r²SCAN+rVV10 with HSE06 band edges run on CsNb4Br11 [Pmma], interstitial H, in the growth that favours it most finished: formation energy with Fermi level in mid gap = 1.18 eV
DFT-r2SCAN run on VMn4Co10Si5 [R-3m, #166] finished: energy of formation = -0.49 eV/atom
DFT-r2SCAN run on BaMg2Al2 [I4/mmm, #139] finished: interband ε2 (0.5 eV) = 25, interband ε2 (0.75 eV) = 21, interband ε2 (1 eV) = 22, interband ε2 (1.25 eV) = 15, interband ε2 (1.5 eV) = 21, interband ε2 (2 eV) = 17
DFT-r2SCAN run on BeHgMgTe3 [Imm2, #44] finished: lowest optical phonon at the zone centre (negative if imaginary) = 26.72 cm⁻¹